First-principles data

CePt₄Ga (space group Cmmm) by r²SCAN (remark: the magnetic order is undecided) → net moment 0.91 μB/formula unit
Y₃Fe₂Zn (space group P4/mmm) by HISS (remark: another spin order may be lower) → net moment 5.53 μB/formula unit
RbSrFeO₃ (space group Cmce) by PBE+U → net moment 0.00 μB/formula unit
Lu₂MoO₅ (space group P4₂/m) by r²SCAN → net moment 0.00 μB/formula unit
ScTeCl (space group Pmmn) by r²SCANh → net moment 0.00 μB/formula unit
PbZr₃O₂ (space group P-4m2) by r²SCAN+rVV10 (remark: the magnetic order is undecided) → net moment 0.10 μB/formula unit
LuIrBe₄ (space group F-43m) by r²SCAN → net moment 0.00 μB/formula unit
Li₂FeO₂ (space group C2/m) by r²SCAN+U → net moment 0.00 μB/formula unit